| crystal | space group | system | method | remark | result |
|---|---|---|---|---|---|
| monoclinic Ga4 S7 Sn1 | Pc | hole carriers | r2SCAN+SOC | - | thermopower S with 1e+18 carriers/cm³ at 600 K 682 μV/K; thermopower S with 1e+19 carriers/cm³ at 600 K 484 μV/K; thermopower S with 1e+20 carriers/cm³ at 600 K 288 μV/K; thermopower S with 1e+21 carriers/cm³ at 600 K 105 μV/K |
| cubic Ba2 O6 Te1 Zn1 | Fm-3m | n-type carriers | r2SCAN+SOC | - | thermopower S with 1e+18 carriers/cm³ at 600 K -401 μV/K; thermopower S with 1e+19 carriers/cm³ at 600 K -211 μV/K; thermopower S with 1e+20 carriers/cm³ at 600 K -70 μV/K |
| triclinic K$_2$CdCr$_2$O$_8$·2H$_2$O | P-1 | n-type carriers | r2SCAN+SOC | - | thermopower S with 1e+18 carriers/cm³ at 600 K -771 μV/K; thermopower S with 1e+19 carriers/cm³ at 600 K -572 μV/K; thermopower S with 1e+20 carriers/cm³ at 600 K -374 μV/K; thermopower S with 1e+21 carriers/cm³ at 600 K -176 μV/K |
| GaVO4 | Cmcm | electrons | HSE06+SOC | - | thermopower S with 1e+18 carriers/cm³ at 600 K -848 μV/K; thermopower S with 1e+19 carriers/cm³ at 600 K -650 μV/K; thermopower S with 1e+20 carriers/cm³ at 600 K -452 μV/K; thermopower S with 1e+21 carriers/cm³ at 600 K -258 μV/K |
| rhombohedral potassium hexahydroxostannate | R-3 | hole carriers | HSE06+SOC | The holes are so heavy that they may hop rather than move in bands, which the calculation assumes | thermopower S with 1e+18 carriers/cm³ at 600 K 838 μV/K; thermopower S with 1e+19 carriers/cm³ at 600 K 640 μV/K; thermopower S with 1e+20 carriers/cm³ at 600 K 441 μV/K; thermopower S with 1e+21 carriers/cm³ at 600 K 243 μV/K |
| hexagonal Ba1 Na1 P1 | P-62m | hole carriers | r2SCAN+SOC | - | thermopower S with 1e+18 carriers/cm³ at 600 K 533 μV/K; thermopower S with 1e+19 carriers/cm³ at 600 K 339 μV/K; thermopower S with 1e+20 carriers/cm³ at 600 K 174 μV/K; thermopower S with 1e+21 carriers/cm³ at 600 K 108 μV/K |
| cubic rubidium hexafluorotitanate | - | hole carriers | r2SCAN+SOC | The holes are so heavy that they may hop rather than move in bands, which the calculation assumes | thermopower S with 1e+18 carriers/cm³ at 600 K 892 μV/K; thermopower S with 1e+19 carriers/cm³ at 600 K 694 μV/K; thermopower S with 1e+20 carriers/cm³ at 600 K 496 μV/K; thermopower S with 1e+21 carriers/cm³ at 600 K 296 μV/K |
| monoclinic O9 Se3 Te1 | Cc | hole carriers | r2SCAN+SOC | The holes are so heavy that they may hop rather than move in bands, which the calculation assumes | thermopower S with 1e+18 carriers/cm³ at 600 K 788 μV/K; thermopower S with 1e+19 carriers/cm³ at 600 K 590 μV/K; thermopower S with 1e+20 carriers/cm³ at 600 K 391 μV/K; thermopower S with 1e+21 carriers/cm³ at 600 K 188 μV/K |
| monoclinic yttrium pentaphosphide | P2$_1$/m | hole carriers | r2SCAN+SOC | The undoped crystal's own electrons and holes change the coefficient by 10 μV/K or more up to 10¹⁹ per cm³ at 600 K and up to 10²⁰ at 900 K, and the second set's often at heavier doping and lower temperature too. Those values, of which some even have their sign reversed, hang on the gap, and on giving electrons and holes the same relaxation time. r2SCAN usually makes a gap too narrow. HSE06 gives these bands a gap of 0.70 eV | thermopower S with 1e+19 carriers/cm³ at 600 K 318 μV/K; thermopower S with 1e+20 carriers/cm³ at 600 K 199 μV/K; thermopower S with 1e+21 carriers/cm³ at 600 K 93 μV/K |
| monoclinic K2 O7 Se2 | C2/c | hole carriers | HSE06+SOC | The holes are so heavy that they may hop rather than move in bands, which the calculation assumes | thermopower S with 1e+18 carriers/cm³ at 600 K 842 μV/K; thermopower S with 1e+19 carriers/cm³ at 600 K 643 μV/K; thermopower S with 1e+20 carriers/cm³ at 600 K 445 μV/K; thermopower S with 1e+21 carriers/cm³ at 600 K 247 μV/K |
| monoclinic Ga2 Ge2 O7 | C2/m | hole carriers | HSE06+SOC | - | thermopower S with 1e+18 carriers/cm³ at 600 K 810 μV/K; thermopower S with 1e+19 carriers/cm³ at 600 K 612 μV/K; thermopower S with 1e+20 carriers/cm³ at 600 K 415 μV/K; thermopower S with 1e+21 carriers/cm³ at 600 K 225 μV/K |
| monoclinic Hf1 S5 Se1 Zr1 | Pm | hole carriers | HSE06+SOC | - | thermopower S with 1e+18 carriers/cm³ at 600 K 662 μV/K; thermopower S with 1e+19 carriers/cm³ at 600 K 464 μV/K; thermopower S with 1e+20 carriers/cm³ at 600 K 268 μV/K; thermopower S with 1e+21 carriers/cm³ at 600 K 89 μV/K |
| tetragonal Al1 Cu1 Mg2 Se4 | I-42m | n-type carriers | r2SCAN+SOC | - | thermopower S with 1e+18 carriers/cm³ at 600 K -370 μV/K; thermopower S with 1e+19 carriers/cm³ at 600 K -184 μV/K; thermopower S with 1e+20 carriers/cm³ at 600 K -59 μV/K |
| Ti2Pt2GaSb | I-42d | holes | r2SCAN+SOC | The undoped crystal's own electrons and holes change the coefficient by 10 μV/K or more up to 10¹⁸ per cm³ at 600 K and up to 10¹⁹ at 900 K, and the second set's often at heavier doping and lower temperature too. Those values hang on the gap, and on giving electrons and holes the same relaxation time. HSE06 gives these bands a gap of 1.34 eV | thermopower S with 1e+18 carriers/cm³ at 600 K 686 μV/K; thermopower S with 1e+19 carriers/cm³ at 600 K 512 μV/K; thermopower S with 1e+20 carriers/cm³ at 600 K 315 μV/K; thermopower S with 1e+21 carriers/cm³ at 600 K 132 μV/K |
| monoclinic Mo2 O7 Zn1 | P2$_1$ | hole carriers | HSE06+SOC | The holes are so heavy that they may hop rather than move in bands, which the calculation assumes | thermopower S with 1e+18 carriers/cm³ at 600 K 774 μV/K; thermopower S with 1e+19 carriers/cm³ at 600 K 576 μV/K; thermopower S with 1e+20 carriers/cm³ at 600 K 377 μV/K; thermopower S with 1e+21 carriers/cm³ at 600 K 176 μV/K |
| cubic Ca1 Pb3 | Pm-3m | n-type carriers | r2SCAN+SOC | The undoped crystal's own electrons and holes change the coefficient by 10 μV/K or more up to 10²⁰ per cm³ at 300 K, up to 10²¹ at 600 K and up to 10²¹ at 900 K, and the second set's often at heavier doping and lower temperature too. Those values hang on the overlap, and on giving electrons and holes the same relaxation time. r2SCAN can close a real gap. HSE06 gives these bands no gap | thermopower S with 1e+18 carriers/cm³ at 600 K -27 μV/K; thermopower S with 1e+19 carriers/cm³ at 600 K -28 μV/K; thermopower S with 1e+20 carriers/cm³ at 600 K -30 μV/K; thermopower S with 1e+21 carriers/cm³ at 600 K -46 μV/K |
| Sb8Se3S9 | P-1 | holes | HSE06 | - | thermopower S with 1e+18 carriers/cm³ at 600 K 676 μV/K; thermopower S with 1e+19 carriers/cm³ at 600 K 478 μV/K; thermopower S with 1e+20 carriers/cm³ at 600 K 282 μV/K; thermopower S with 1e+21 carriers/cm³ at 600 K 108 μV/K |
| orthorhombic F6 In2 Si1 | Fmmm | n-type carriers | r2SCAN+SOC | - | thermopower S with 1e+18 carriers/cm³ at 600 K -618 μV/K; thermopower S with 1e+19 carriers/cm³ at 600 K -420 μV/K; thermopower S with 1e+20 carriers/cm³ at 600 K -230 μV/K; thermopower S with 1e+21 carriers/cm³ at 600 K -81 μV/K |
| chalcopyrite zinc tin nitride | I-42d | hole carriers | r2SCAN+SOC | The undoped crystal's own electrons and holes change the coefficient by 10 μV/K or more up to 10¹⁹ per cm³ at 600 K and up to 10²⁰ at 900 K, and the second set's often at heavier doping and lower temperature too. Those values, of which some even have their sign reversed, hang on the gap, and on giving electrons and holes the same relaxation time. r2SCAN usually makes a gap too narrow. HSE06 gives these bands a gap of 1.18 eV | thermopower S with 1e+18 carriers/cm³ at 600 K -3 μV/K; thermopower S with 1e+19 carriers/cm³ at 600 K 495 μV/K; thermopower S with 1e+20 carriers/cm³ at 600 K 327 μV/K; thermopower S with 1e+21 carriers/cm³ at 600 K 146 μV/K |
| triclinic Ge5 Si11 | P1 | hole carriers | HSE06+SOC | - | thermopower S with 1e+18 carriers/cm³ at 600 K 578 μV/K; thermopower S with 1e+19 carriers/cm³ at 600 K 383 μV/K; thermopower S with 1e+20 carriers/cm³ at 600 K 202 μV/K; thermopower S with 1e+21 carriers/cm³ at 600 K 56 μV/K |
| ScTaIr2Sb2 | Pmn21 | holes | r2SCAN+SOC | The undoped crystal's own electrons and holes change the coefficient by 10 μV/K or more up to 10¹⁹ per cm³ at 900 K, and the second set's often at heavier doping and lower temperature too. Those values hang on the gap, and on giving electrons and holes the same relaxation time. HSE06 gives these bands a gap of 1.12 eV | thermopower S with 1e+18 carriers/cm³ at 600 K 571 μV/K; thermopower S with 1e+19 carriers/cm³ at 600 K 378 μV/K; thermopower S with 1e+20 carriers/cm³ at 600 K 187 μV/K; thermopower S with 1e+21 carriers/cm³ at 600 K 60 μV/K |
| AlPSe2S2 | P222 | electrons | r2SCAN+SOC | - | thermopower S with 1e+18 carriers/cm³ at 600 K -660 μV/K; thermopower S with 1e+19 carriers/cm³ at 600 K -462 μV/K; thermopower S with 1e+20 carriers/cm³ at 600 K -270 μV/K; thermopower S with 1e+21 carriers/cm³ at 600 K -100 μV/K |